* ilmenite-type ZnTiO3 (space group R-3): r²SCAN strongest infrared line 285 cm-1, strongest infrared line's intensity 1760 km/mol, total infrared intensity 6013 km/mol, highest polar longitudinal frequency 765 cm-1
* triclinic C10H8CoN6O4S2 (space group P-1): r²SCAN+rVV10 and HSE06 strongest infrared line 2087 cm-1, strongest infrared line's intensity 2866 km/mol, total infrared intensity 11441 km/mol, highest polar longitudinal frequency 3228 cm-1
* tetragonal Ca2NiF6 (space group P42/mnm): r²SCAN+U and HSE06 strongest infrared line 384 cm-1, strongest infrared line's intensity 941 km/mol, total infrared intensity 2321 km/mol, highest polar longitudinal frequency 522 cm-1
* monoclinic Li2CrCl4 (space group C2/m): r²SCAN+U and HSE06 strongest infrared line 52 cm-1, strongest infrared line's intensity 419 km/mol, total infrared intensity 1767 km/mol, highest polar longitudinal frequency 372 cm-1
* orthorhombic CaZrO3 (space group Pnma): r²SCAN strongest infrared line 272 cm-1, strongest infrared line's intensity 799 km/mol, total infrared intensity 6275 km/mol, highest polar longitudinal frequency 726 cm-1
* EuI2 (space group P21/c): r²SCAN+rVV10 and HSE06 strongest infrared line 108 cm-1, strongest infrared line's intensity 58.1 km/mol, total infrared intensity 204 km/mol, highest polar longitudinal frequency 136 cm-1
* rhombohedral Sc2AlCrO6 (space group R3): r²SCAN+U and HSE06 strongest infrared line 453 cm-1, strongest infrared line's intensity 2958 km/mol, total infrared intensity 9990 km/mol, highest polar longitudinal frequency 785 cm-1
* monoclinic Na2CN2 (space group C2/m): r²SCAN strongest infrared line 2052 cm-1, strongest infrared line's intensity 1739 km/mol, total infrared intensity 2433 km/mol, highest polar longitudinal frequency 2152 cm-1